DFT results

1. GaTiZr2C (Cmcm, orthorhombic): SevenNet-l3i5 (machine-learned potential) unit cell volume (20 atoms) 337.7 Å³, volume per atom 16.88 Å³
2. CdGeSiO5 (C2/c, monoclinic): hybrid DFT (HSE06) unit cell volume 339.8 Å³, number of atoms in the cell 32
3. Ni2TlSe2 (I4/mmm, tetragonal): r2SCAN+rVV10 unit cell volume 196.8 Å³, number of formula units Z 2
4. ZnFe2W (P4/mmm, tetragonal): PET-OMat-S (machine-learned potential) (remark: doubtful: it relaxed to a cell whose proportions differ from the given one's by over 8%) unit cell volume (4 atoms) 52.84 Å³
5. LuLiSe2 (R-3m, rhombohedral): hybrid DFT (HSE06) unit cell volume (hexagonal axes, 12 atoms) 266.6 Å³
6. ScLaO3 (R-3, rhombohedral): LAK unit cell volume (hexagonal axes, Z = 6) 444.1 Å³
7. ZnBeSi2P4 (I-4, tetragonal): r2SCAN+rVV10 unit cell volume 282.7 Å³, number of atoms in the cell 16, volume per atom 17.67 Å³
8. Co2B (I4/mcm, tetragonal): revPBE+D3 unit cell volume (Z = 4) 100.3 Å³
9. AlCu2 (I4/mmm, tetragonal): DFT (PBEsol) unit cell volume (Z = 2) 73.42 Å³
10. Hg2Pt (P4/mmm, tetragonal): PET-MAD-S 1.6 (machine-learned potential) unit cell volume (3 atoms) 66.94 Å³
11. AlGa2Ir3 (P4/mmm, tetragonal): DFT (r2SCAN) unit cell volume 82.26 Å³, number of formula units Z 1
12. TiGaO3 (R3c): DFT (r2SCAN) unit cell volume (hexagonal axes, 30 atoms) 307.9 Å³
13. TaScN2O (Ima2, orthorhombic): DFT (r2SCAN) unit cell volume (20 atoms) 233.2 Å³
14. rock-salt TiC (Fm-3m): PET-OMAD-S (machine-learned potential) unit cell volume (Z = 4) 79.13 Å³
15. GaY4Se3 (Pm-3m, cubic): DFT (r2SCAN) unit cell volume (8 atoms) 194.9 Å³
16. Ga2In3As5 (Imm2, orthorhombic): SevenNet-l3i5 (machine-learned potential) unit cell volume 544.2 Å³, number of formula units Z 2
17. Mn3CdSe2Te2 (R3m, rhombohedral): hybrid DFT (HSE06) (remark: not the ground state) unit cell volume (hexagonal axes, 24 atoms) 724.4 Å³
18. Ru2Pt3 (R-3m): DFT (r2SCAN) unit cell volume (hexagonal axes) 219.1 Å³, number of formula units Z 3
19. Tl5S2I (I4/mcm, tetragonal): r2SCAN+rVV10 unit cell volume 976.6 Å³, number of formula units Z 4
20. GaRb6BAs4 (C2, monoclinic): DFT (r2SCAN) unit cell volume (24 atoms) 911.2 Å³
21. HfCuF2 (I-4, tetragonal): DFT (r2SCAN) unit cell volume 2072 Å³, number of atoms in the cell 160
22. ScYLi2S4 (P2/m, monoclinic): DFT (r2SCAN) unit cell volume 153.5 Å³, number of formula units Z 1, volume per atom 19.19 Å³
23. ReMgSr2O6 (I4/m, tetragonal): DFT (r2SCAN) unit cell volume 246.1 Å³, number of formula units Z 2
24. TiHf3C4 (Pm-3m, cubic): LAK unit cell volume 97.31 Å³, number of atoms in the cell 8, volume per atom 12.16 Å³
25. In4Mg7 (P-6m2, hexagonal): DFT (r2SCAN) unit cell volume (Z = 1) 257.4 Å³
26. Pd2Ba2LiNaH6 (P-3m1, trigonal): MACE-MPA-0 (machine-learned potential) unit cell volume (12 atoms) 186.1 Å³, volume per atom 15.51 Å³
27. In4CdPtTb (P4/mmm, tetragonal): DFT (r2SCAN) unit cell volume 160.4 Å³, number of atoms in the cell 7, volume per atom 22.91 Å³
28. VTiGeSi3 (C2, monoclinic): DFT (PBEsol) unit cell volume (Z = 2) 162.2 Å³
29. zircon-type VGdO4: MACE-MPA-0 (machine-learned potential) unit cell volume 343.6 Å³, number of atoms in the cell 24
30. ZnCd3Se2Te2 (Cmm2, orthorhombic): PET-MAD-S 1.6 (machine-learned potential) unit cell volume (16 atoms) 483.9 Å³
31. ThLi2As2 (P-3m1, trigonal): hybrid DFT (HSE06) unit cell volume 110.8 Å³, number of formula units Z 1
32. BiCu6SbSe8 (Amm2, orthorhombic): PET-OMAD-S (machine-learned potential) unit cell volume 720.8 Å³, number of atoms in the cell 32